When La7Ag (Fm-3m) is calculated with r²SCAN, the lanthanum 5d density of states at the Fermi energy per eV per lanthanum atom is 1.08, the lanthanum 4f density of states at the Fermi energy per eV per lanthanum atom is 0.12 and the silver 4d density of states at the Fermi energy per eV per silver atom is 0.10.

We ran r²SCAN on BaYTl2 (P4/mmm) and found that its density of states at the Fermi level with spin-orbit coupling is 0.64 per eV per atom.

When U2Os2Zn (Immm) is calculated with r²SCAN, the main component Vzz of the EFG tensor at Zn is 10.4 ×10²¹ V/m², the EFG asymmetry (Zn) is 0.46, the Zn quadrupolar coupling constant CQ (absolute value) is 30.6 MHz and the Zn NQR frequency ν_NQR (highest line) is 8.83 MHz.

When Ga2Al2N3P (Cmm2) is calculated with HSE, the calculated VBM–CBM gap is 0.87 eV.

When ZrAgAu4 (F-43m) is calculated with vdW-DF-C09, the cell volume per atom is 18.5 Å³ per atom.

We ran CAM-B3LYP on RbPSe6 (Pca21) (on the r2SCAN+rVV10 structure) and found that its calculated VBM–CBM gap is 5.30 eV.

When the V_N defect in C16H8F4N2S2 (P2_1/c) is calculated with r²SCAN+rVV10 with HSE06 band edges, the (+/0) donor level above the valence band is 0.10 eV, the (+/0) donor level below the conduction band is 3.71 eV, the (0/-) acceptor level above the valence band is 2.73 eV and the (0/-) acceptor level below the conduction band is 1.07 eV.

When the F_Se defect in MgCd4Se5 (I-4) (8g site at (0.1, 0.8, 0.76), under growth conditions most favorable to the defect) is calculated with r²SCAN+rVV10 with HSE06 band edges, the charge-state +1 formation energy (EF at the VB maximum) is 0.57 eV and the charge-state -1 formation energy (EF at the VB maximum) is 4.05 eV.

When Ni6SiB2 (Immm) is calculated with r²SCAN, the ΔEf is -0.35 eV/atom.

We ran HSE06+D3(BJ) on AsP (P-3m1) and found that its cell volume per atom is 20.7 Å³ per atom.

When Rb2AgInBr6 (P2_1/c) is calculated with r²SCAN+rVV10, the cell volume per atom is 31.5 Å³ per atom.

We ran r²SCAN on La2RhGa2 (C2/m) and found that its CIE L* is 79, its CIE 1976 a* coordinate is 0.00, its CIE 1976 b* coordinate is 2 and its C* is 2.